First-principles data

diamond cubic Si (Fd-3m), complex formed by substitutional Zn and a Fe interstitial defect by HSE06 (remark: shallow levels aren't counted) → highest stable charge 0 e, lowest stable charge -1 e
hafnium zirconium oxide HfZrO4 (Pc), complex formed by a Sc-on-Hf substitution and a W-on-Hf substitution, ordered arrangement of the alloy atoms by HSE06 (remark: shallow levels aren't counted) → highest stable charge 2 e